Crystal & Space group & Method & Result \\
\hline
Ti4SbAsN2 & P-6m2 & r2SCAN & elastic modulus c11 248 GPa; elastic modulus c12 154 GPa; elastic modulus c13 116 GPa; elastic modulus c33 277 GPa; elastic modulus c44 117 GPa \\
AuCuRb2S2 & C2/m & r2SCAN+rVV10 & elastic modulus c46 0.0 GPa \\